Calculated properties

formula	space group	system	method	remark	result
CrTe3	No. 2	-	r2SCAN+rVV10	-	largest spin magnetic moment in an atom-centered sphere 3.00 μB
CaWO4 (001)/zinc-blende BN (100)	-	-	r2SCAN+rVV10 with HSE06 band edges	-	Ev(CaWO4) - Ev(BN) -1.37 eV; Ec(CaWO4) - Ec(BN) -1.58 eV
InPt5Sc6	No. 65	-	r²SCAN	-	D(EF) with spin-orbit interaction 0.52 per eV per atom
Pt3Co	No. 65	-	r²SCAN	-	unscreened free-electron (Drude) plasma energy 6.59 eV; smallest eigenvalue of the unscreened plasma frequency tensor 5.86 eV; negative of the ratio of the real to the imaginary part of the permittivity at 633 nm 0.67; solar absorptivity of the opaque material 27 %; T_lum (film thickness 10 nm) 18 %; width of the hyperbolic region 0.00 eV
CoTeS	No. 156	-	r2SCAN+rVV10	metallic, and in good metals electrons carry most of the heat	ratio of bulk to shear moduli (K/G) 2.50; speed of longitudinal sound waves 3.68 km/s; transverse wave speed cT 1.88 km/s; average elastic wave velocity vm 2.10 km/s; θ_Debye 236 K; minimal lattice thermal conductivity (k_min) 0.59 W/(m K)
Sn4Ga2Co2SrBa	No. 38	-	PBEsol+DMFT	-	highest long-lived on-site d-electron moment in the paramagnetic (PM) phase 0.239 μB; largest unscreened (instantaneous) d-shell local moment 1.379 μB; mass enhancement factor 1.268
InRu4Nb3	No. 166	+1.5% biaxial strain in the (0001) plane, other dimensions held	HSE06	-	calculated Eg 0.0 eV
D019 InNi3	-	-	rev-vdW-DF2	-	DOS within ~0.2 eV of EF 1.115 states/eV per atom; near-EF spin polarization -40.21 %; largest local magnetic moment (spin contribution) 0.182 μB
Mg5CdO6	C2/m	Li on Mg's site, site 4h at 0 0.17 0.5, in the growth that favours it most	r2SCAN with HSE06 band edges	further charges may be stable	defect formation energy at the valence band maximum (q = +1) 1.83 eV; defect formation energy at the valence band maximum (q = -1) 1.81 eV
Na2FeCO7S	No. 11	-	HSE06	-	calculated minimum direct energy gap 4.24 eV
AgBa2RbBr6	No. 146	-	MACE-MPA-0 (machine-learned potential)	-	wavenumber of the lowest-lying optical phonon at the Brillouin zone centre (negative if imaginary) 28.98 cm^-1
VBiO5	C2/c	-	r²SCAN	-	wavenumber of the lowest-lying optical phonon at the Brillouin zone centre (negative if imaginary) 33.94 cm^-1; direction-averaged optical dielectric constant 4.607; long-wavelength refractive index n∞ averaged over polarisation directions 2.146